{"formula": "Cd2SeTe", "sg": "P4/nmm", "xc": "r²SCAN+rVV10", "density of states N(E) averaged over approximately E_F ± 0.4 eV [states/eV per atom]": 0.269}
{"formula": "MnMo2S4", "sg": "C2/m", "xc": "HSE06 hybrid DFT", "calculated E_g^dir [eV]": 1.11}